As2O5 [P212121] was studied in r2SCAN meta-GGA, where its bulk modulus equals 96 GPa. Measurements on it find a bulk modulus of 78.1 GPa.
CuGa3Pr [No. 107] was studied in r2SCAN+rVV10, where its bulk modulus equals 94 GPa.
BaZr4S8 [R-3m] was studied in r2SCAN+rVV10, where its bulk modulus equals 43 GPa.
Cu2Nb [No. 191] was studied in r2SCAN meta-GGA, where its bulk modulus equals 182 GPa.
Within r2SCAN meta-GGA, TiMoN2 [Pmmn] is found to have a bulk modulus of 331 GPa.
Within r2SCAN+rVV10, GaPtZn2 [No. 123] is found to have a bulk modulus of 151 GPa.
ZrNi3Si2 [C2/m] was studied in r2SCAN meta-GGA, where its bulk modulus equals 192 GPa.
Ba4Ir2O10Ru [No. 36] was studied in r2SCAN meta-GGA, where its bulk modulus equals 109 GPa.
Al4O11Y4 [No. 1] was studied in r2SCAN meta-GGA, where its bulk modulus equals 186 GPa.
Within r2SCAN meta-GGA, Ca3N3V [No. 63] is found to have a bulk modulus of 94 GPa.
AlO4Ta [No. 152] was studied in r2SCAN meta-GGA, where its bulk modulus equals 5 GPa.
Within r2SCAN meta-GGA, GeNiTe [No. 198] is found to have a bulk modulus of 98 GPa.
simple cubic Bi was studied in PET-OMAD-S (machine-learned potential), where its bulk modulus equals 46 GPa. When Bi (R-3m) is measured, the bulk modulus is 31.3 GPa (293 K).
Within DFT (PBEsol), Y4TiAl5 [P4/mmm] is found to have a bulk modulus of 73 GPa.
MnV3 [No. 123] was studied in PET-OMat-S (machine-learned potential), where its bulk modulus equals 201 GPa.
PtRhTa6 [No. 200] was studied in r2SCAN meta-GGA, where its bulk modulus equals 240 GPa.
Within r2SCAN meta-GGA, Y6NiSe3S2 [C2/m] is found to have a bulk modulus of 74 GPa.
As2Sb3SeY6 [No. 12] was studied in r2SCAN+rVV10, where its bulk modulus equals 74 GPa.
Within r2SCAN+D4, Ir3SbTe2 [P-3m1] is found to have a bulk modulus of 144 GPa.
Within r2SCAN meta-GGA, Ba2GdO4 [No. 139] is found to have a bulk modulus of 89 GPa.
CaPt [No. 123] was studied in r2SCAN meta-GGA, where its bulk modulus equals 74 GPa.
LaMgPd4Sn2 [No. 166] was studied in r2SCAN meta-GGA, where its bulk modulus equals 102 GPa.
Ge2I24Mn13 [No. 147] was studied in r2SCAN+U+rVV10, where its bulk modulus equals 19 GPa.
Ir4Mg3Si [I4/mmm] was studied in DFT (PBEsol), where its bulk modulus equals 188 GPa.